{"formula": "indium niobate", "sg": "P2/c, #13", "xc": "DFT-r2SCAN", "depth of the electron polaron state below the conduction band minimum [eV]": 0.78, "energy gain on self-trapping of an excess electron [eV]": 0.20, "energy level below the CBM of an electron self-trapped on Nb [eV]": 0.78}